DFT-PBEsol run on SbP3 (space group R3) finished: conventional cell volume (hexagonal axes) = 258.0 Å³, number of formula units Z = 3
DFT-r2SCAN run on Cu15Si4 (space group I-43d) finished: unit cell volume (Z = 4) = 888.4 Å³
MACE-MPA-0 (machine-learned potential) run on HfSnO4 (space group C2/m) finished: unit cell volume = 339.9 Å³, number of atoms in the cell = 24
PET-OMAD-S (machine-learned potential) run on Mg2PBr (space group R3m) finished: unit-cell volume (hexagonal axes) = 322.8 Å³, number of formula units Z = 3
PET-OMAD-S (machine-learned potential) run on In3GaAl3N7 (space group Cm) finished: unit cell volume = 352.3 Å³, number of formula units Z = 2, volume per atom = 12.58 Å³
DFT-PBEsol run on Sc10Bi5Sb3Te2 (space group Amm2) finished: cell volume (40 atoms) = 1014 Å³
DFT-PBEsol run on ilmenite LiNbO3 finished: cell volume (hexagonal axes, Z = 6) = 332.4 Å³, volume per atom = 11.08 Å³
PET-MAD-S 1.6 (machine-learned potential) run on Pb2F2ClBr (space group P4mm) finished: conventional cell volume (6 atoms) = 129.6 Å³
DFT-PBEsol run on ScPt5Si (space group P4/mmm) finished: cell volume = 107.8 Å³, number of atoms in the cell = 7
DFT-r2SCAN run on BaNi3S3 (space group P6_3/m) finished: cell volume V (14 atoms) = 252.3 Å³
DFT-PBE run on Ca2MnVO6 (space group P4/mmm) finished: cell volume (10 atoms) = 109.0 Å³
SevenNet-l3i5 (machine-learned potential) run on BaPbCdO2Br2 (space group Cm) finished: conventional cell volume (14 atoms) = 365.4 Å³
r²SCAN+rVV10 run on Mg4In2N (space group I41/amd) finished: cell volume = 503.7 Å³, number of atoms in the cell = 28
SevenNet-l3i5 (machine-learned potential) run on Ta2RuRhGaAl (space group Amm2) finished: conventional cell volume = 186.1 Å³, number of formula units Z = 2
DFT-r2SCAN run on Ca2PtAsTe (space group P6_3/mmc) finished: unit cell volume (Z = 2) = 253.8 Å³
DFT-PBEsol run on W2PtAl5 (space group P4/mmm) finished: unit-cell volume = 119.9 Å³, number of atoms in the cell = 8, volume per atom = 14.99 Å³